DFT results

Calculations on Mg$_{6}$S$_{5}$Se (space group C2/m) with vdW-DF2 (remark: doubtful) yield a m$_{e}$* of 0.33 mₑ.
Calculations on Al$_{4}$Sc$_{2}$InN$_{7}$ (space group R3m) (in the unit cell of InGa$_{2}$Al$_{4}$N$_{7}$) with DFT-r2SCAN (remark: doubtful) yield a m$_{e}$* of 1.77 mₑ.